zinc-blende ZnSe (F-43m), vacancy of Se next to a vacancy of Zn
functional: HSE06
remark: the host may rearrange around v_Se–v_Zn(+2)
binding energy of the complex (energy released on pairing) for V_Se (q = +2) + V_Zn (q = 0) -> (V_Se-V_Zn) (q = +2): 0.98 eV

C4H12B10O4 (P-1)
functional: r2SCAN+rVV10
mean Bader effective charge Q_B of C: -0.03 e
mean Bader effective charge Q_B of H: -0.37 e
mean Bader effective charge Q_B of B: 0.95 e
mean Bader effective charge Q_B of O: -1.23 e

LiHC2O2 (P-1)
functional: diffusion Monte Carlo on cohesion (with LDA's fixed nodes, against r2SCAN+rVV10)
diffusion Monte Carlo correction to the cohesive energy: -0.05 eV atom⁻¹

MgPt2 (Pnma)
functional: r2SCAN
formation energy per atom: -0.70 eV atom⁻¹

Cr2AlC MAX phase (P63/mmc), (10-10) surface, ending in Al (out of Cr2Al) over 2 Cr (out of Cr2Al), 2 C, Cr2Al, Cr2Al and 2 C
functional: r2SCAN
scalar surface stress ½ Tr f (positive if tensile): 1.1 N/m

intermetallic YMgRh4 (F-43m)
functional: r2SCAN
interband ε_2 at 0.5 eV: 70
interband ε_2 at 0.75 eV: 72
interband ε_2 at 1 eV: 71
interband ε_2 at 1.25 eV: 46
interband ε_2 at 1.5 eV: 44
interband ε_2 at 2 eV: 25

ordered AgBSe0.5S1.5 (C2), migration of the silver vacancy, ion charge: 1, path: the easiest
functional: HSE06 on a learned potential's paths
migration barrier E_m: 0.23 eV

intermetallic V6Cr5Ni (Immm)
functional: r2SCAN
(ρλ)_max (worst transport axis): 13.3 ×10⁻¹⁶ Ω m²
spin polarisation of the current: -6 %

intermetallic Y6Ag2In (Immm)
functional: r2SCAN
In 5p orbital occupancy per atom: 2.7
normalized first moment of the occupied In 5p projected density of states about E_F: -1.77 eV

TlCuHgS2 (thallium copper mercury sulfide) (P2/c)
functional: r2SCAN+rVV10
centroid of the occupied Hg 5d PDOS (E_VBM = 0): -7.34 eV
S 3p orbital occupancy per atom: 4.8
centroid of the occupied S 3p PDOS (E_VBM = 0): -3.29 eV

CoPdNi2 (R3m), (11-20) surface, 3.8 Å film
functional: PBEsol
density of states within about 0.2 eV of the Fermi energy: 1.410 states/eV per atom
spin polarisation of the electronic states near the Fermi level: -71.06 %
largest local spin magnetic moment μ_spin: 1.987 μB

Pb2HgSn2S5 (lead mercury tin sulfide) (R-3m)
functional: LDA
lowest ω_opt(Γ) (< 0 if imaginary): 38.06 cm⁻¹